DFT results

## orthorhombic BaSi2O5 (space group Pmn21, no. 31)
r²SCAN results
net magnetic moment: 0.00 μB/formula unit

## orthorhombic vanadium aluminum boride V2AlB2 (space group Cmmm, no. 65)
PBEsol+SOC results
total magnetic moment: 0.95 μB per formula unit